Computed values

| Crystal | Space group | System | Theory | Result |
|---|---|---|---|---|
| Mg₂SrN₂ | P3̄m1, no. 164 | Fe on the Mg site (Fe_Mg), in the growth environment that most promotes this defect | r2SCAN with HSE06 band edges | ΔEf(q = 0) with the Fermi energy at the VBM 1.52 eV; ΔEf(q = -1) with the Fermi energy at the VBM 4.45 eV |
| Zr₂SeS₃ | C2/m, no. 12 | F on the Se site (F_Se) | r2SCAN+rVV10 with HSE06 band edges | donor level (+1/0) above Ev 1.33 eV; donor level (+1/0) below Ec 0.01 eV |
| SnGe2Br6 | P-3m1 | - | HSE06 hybrid DFT | theoretical Eg 2.59 eV |
| AmK₂Cl₆ | P2₁/c, no. 14 | - | r2SCAN+rVV10 | m*_DOS (electrons) 5.2 m0; conduction-band effective DOS at 300 K 3e+20 per cm³; spacing of the two lowest conduction bands in the spin channel of the CBM 0.00 eV; exchange splitting between the conduction band minima of the two spin channels 2.25 eV; valence-band hole effective mass 3.9 m0; mdh* 2.8 m0 |
| Ga4Al3N3As4 | Imm2 | - | r2SCAN meta-GGA | volume 17.0 A^3/atom |
| ZnRu₂Nb | Fm3̄m, no. 225 | - | r2SCAN meta-GGA | Nb-4d N(EF) per eV per Nb atom 0.44; Ru-4d N(EF) per eV per Ru atom 1.12; Zn-3d N(EF) per eV per Zn atom 0.034 |
| PoTeSe | P3̄m1, no. 164 | - | rev-vdW-DF2 | total magnetic moment per atom 0.00 μ_B/atom |
| ZrCoP | Pnma | (112) surface, no spin | r2SCAN+rVV10 | surface formation energy 2.42 J m⁻² |